Simulation summary

Formula & Space group & Theory & Unit cell volume [Å³] & Number of atoms in the cell \\
\hline
Al3B2As5 & Imm2 & PET-MAD-S 1.6 (machine-learned potential) & 379.1 & 20 \\